Computed values

crystal, space group, method, unit-cell volume [Å³], number of formula units Z
CaCd3O6Zn2, P3m1, MACE-MPA-0 (machine-learned potential), 374.6, 2